Q: What does r2SCAN (on a learned potential's structures, which DFT didn't relax again where its forces were small, with any size correction from that potential's own relaxations) give for Ce₃GeO₈ in No. 121?
A: The activation barrier for interstitial hydrogen migration in three dimensions is 0.75 eV.